Computed values

Compound & Space group & Theory & Result \\
\hline
rhombohedral Ir$_2$AuIn$_4$ & R$\bar{3}$m, no. 166 & r²SCAN & unscreened plasma energy of free electrons 4.82 eV; least unscreened plasma energy over polarisations 4.31 eV; lowest plasmon 12.57 eV; plasmonic quality −ε1/ε2 at 633 nm 0.25; sunlight absorbed by an opaque piece 38 %; daylight through a 10 nm film 25 % \\
SrCaNiZn & R3m & r²SCAN+rVV10 & unscreened plasma energy of free electrons 4.04 eV; least unscreened plasma energy over polarisations 3.87 eV; plasmonic quality −ε1/ε2 at 633 nm 0.73; sunlight absorbed by an opaque piece 35 % \\
hexagonal CaAu$_2$Zn$_3$ & P6/mmm, no. 191 & r²SCAN & unscreened plasma energy of free electrons 6.68 eV; least unscreened plasma energy over polarisations 5.82 eV; lowest plasmon 8.29 eV; plasmonic quality −ε1/ε2 at 633 nm 1.6; sunlight absorbed by an opaque piece 24 %; daylight through a 10 nm film 39 % \\
orthorhombic La$_3$Ni$_6$Zn$_5$ & Immm, no. 71 & r²SCAN & unscreened plasma energy of free electrons 3.11 eV; least unscreened plasma energy over polarisations 2.40 eV; lowest plasmon 12.91 eV; plasmonic quality −ε1/ε2 at 633 nm 0.11; sunlight absorbed by an opaque piece 39 %; daylight through a 10 nm film 22 % \\
tetragonal HfAgIn$_2$ & P4/mmm, no. 123 & r²SCAN & unscreened plasma energy of free electrons 4.82 eV; least unscreened plasma energy over polarisations 4.60 eV; lowest plasmon 12.60 eV; sunlight absorbed by an opaque piece 45 %; daylight through a 10 nm film 18 %; width of hyperbolic range 0.00 eV \\
tetragonal MoNi$_6$Cu & P4/mmm, no. 123 & r²SCAN & unscreened plasma energy of free electrons 2.79 eV; least unscreened plasma energy over polarisations 2.16 eV; plasmonic quality −ε1/ε2 at 633 nm 0.34; sunlight absorbed by an opaque piece 30 %; daylight through a 10 nm film 11 %; width of hyperbolic range 0.00 eV \\
tetragonal YTi$_2$CoIr & I4mm, no. 107 & r²SCAN & unscreened plasma energy of free electrons 3.15 eV; least unscreened plasma energy over polarisations 3.06 eV; lowest plasmon 12.93 eV; sunlight absorbed by an opaque piece 46 %; daylight through a 10 nm film 25 %; width of hyperbolic range 0.00 eV \\
monoclinic CaMg$_9$Au$_3$ & C2/m, no. 12 & r²SCAN & unscreened plasma energy of free electrons 5.08 eV; least unscreened plasma energy over polarisations 4.84 eV; lowest plasmon 10.34 eV; plasmonic quality −ε1/ε2 at 633 nm 1.4; sunlight absorbed by an opaque piece 21 %; daylight through a 10 nm film 30 % \\
trigonal CaTiPt$_2$Ga$_2$ & P$\bar{3}$m1, no. 164 & r²SCAN & unscreened plasma energy of free electrons 4.45 eV; least unscreened plasma energy over polarisations 3.82 eV; lowest plasmon 13.64 eV; sunlight absorbed by an opaque piece 46 %; daylight through a 10 nm film 26 %; width of hyperbolic range 0.00 eV \\
Sc3Mg3PdGe2 & P-62m & r²SCAN & unscreened plasma energy of free electrons 2.43 eV; least unscreened plasma energy over polarisations 1.63 eV; lowest plasmon 14.84 eV; sunlight absorbed by an opaque piece 47 %; daylight through a 10 nm film 23 %; width of hyperbolic range 0.01 eV \\
Pt2GaGe & Pmmn & r²SCAN & unscreened plasma energy of free electrons 7.33 eV; least unscreened plasma energy over polarisations 5.89 eV; lowest plasmon 17.79 eV; plasmonic quality −ε1/ε2 at 633 nm 0.68; sunlight absorbed by an opaque piece 33 %; daylight through a 10 nm film 37 % \\
monoclinic Zr$_6$C$_5$ & C2/c, no. 15 & r²SCAN & unscreened plasma energy of free electrons 3.19 eV; least unscreened plasma energy over polarisations 2.72 eV; lowest plasmon 19.61 eV; sunlight absorbed by an opaque piece 53 %; daylight through a 10 nm film 30 %; width of hyperbolic range 0.00 eV \\
tetragonal Y$_2$PtSi$_2$ & P4/mbm, no. 127 & r²SCAN & unscreened plasma energy of free electrons 1.80 eV; least unscreened plasma energy over polarisations 1.70 eV; lowest plasmon 14.99 eV; sunlight absorbed by an opaque piece 52 %; daylight through a 10 nm film 20 %; width of hyperbolic range 0.00 eV \\
Ca2MgGa2 & C2/m & r²SCAN & unscreened plasma energy of free electrons 3.70 eV; least unscreened plasma energy over polarisations 3.15 eV; lowest plasmon 11.97 eV; plasmonic quality −ε1/ε2 at 633 nm 0.49; sunlight absorbed by an opaque piece 40 %; daylight through a 10 nm film 31 % \\
Ta6CrAl & Pm-3 & r²SCAN & unscreened plasma energy of free electrons 3.44 eV; lowest plasmon 20.73 eV; plasmonic quality −ε1/ε2 at 633 nm 0.33; sunlight absorbed by an opaque piece 35 %; daylight through a 10 nm film 17 %; mean interband ε2 from 800 to 2500 nm 54 \\
rhombohedral La$_2$RhIr$_3$ & R$\bar{3}$m, no. 166 & r²SCAN & unscreened plasma energy of free electrons 2.80 eV; least unscreened plasma energy over polarisations 2.74 eV; lowest plasmon 12.26 eV; plasmonic quality −ε1/ε2 at 633 nm 0.47; sunlight absorbed by an opaque piece 35 %; daylight through a 10 nm film 20 % \\
In3GaSn2 & Cmmm & r²SCAN & unscreened plasma energy of free electrons 7.67 eV; least unscreened plasma energy over polarisations 4.89 eV; lowest plasmon 11.98 eV; plasmonic quality −ε1/ε2 at 633 nm 1.1; sunlight absorbed by an opaque piece 18 %; daylight through a 10 nm film 12 % \\
monoclinic Ir$_3$PtGe$_4$ & Pm, no. 6 & r²SCAN & unscreened plasma energy of free electrons 4.02 eV; least unscreened plasma energy over polarisations 2.39 eV; lowest plasmon 20.95 eV; sunlight absorbed by an opaque piece 53 %; daylight through a 10 nm film 26 %; width of hyperbolic range 0.06 eV \\
Dy4NiGa12 & Im-3m & r²SCAN & unscreened plasma energy of free electrons 3.51 eV; lowest plasmon 14.49 eV; plasmonic quality −ε1/ε2 at 633 nm 0.14; sunlight absorbed by an opaque piece 32 %; daylight through a 10 nm film 13 %; mean interband ε2 from 800 to 2500 nm 63 \\
LaScIn & P4/nmm & r²SCAN & unscreened plasma energy of free electrons 1.77 eV; least unscreened plasma energy over polarisations 1.72 eV; lowest plasmon 11.89 eV; plasmonic quality −ε1/ε2 at 633 nm 0.12; sunlight absorbed by an opaque piece 47 %; daylight through a 10 nm film 31 % \\
rhombohedral YSc$_2$ZrN$_4$ & R3m, no. 160 & r²SCAN & unscreened plasma energy of free electrons 4.23 eV; least unscreened plasma energy over polarisations 3.05 eV; lowest plasmon 1.74 eV; interband onset 0.42 eV; width of clear window above plasmon 0.68 eV; sunlight absorbed by an opaque piece 52 % \\
orthorhombic RbP & Pnma, no. 62 & r²SCAN+rVV10 & unscreened plasma energy of free electrons 3.23 eV; least unscreened plasma energy over polarisations 0.33 eV; lowest plasmon 2.33 eV; width of clear window above plasmon 0.48 eV; sunlight absorbed by an opaque piece 68 %; daylight through a 10 nm film 85 % \\
tetragonal Ba$_2$Al$_2$Sn$_5$ & P4/mmm, no. 123 & r²SCAN & unscreened plasma energy of free electrons 5.10 eV; least unscreened plasma energy over polarisations 3.63 eV; lowest plasmon 11.93 eV; plasmonic quality −ε1/ε2 at 633 nm 0.71; sunlight absorbed by an opaque piece 29 %; daylight through a 10 nm film 21 % \\
triclinic AgSF & P$\bar{1}$, no. 2 & r²SCAN & unscreened plasma energy of free electrons 2.00 eV; least unscreened plasma energy over polarisations 0.47 eV; lowest plasmon 3.01 eV; width of clear window above plasmon 0.00 eV; sunlight absorbed by an opaque piece 59 %; daylight through a 10 nm film 56 % \\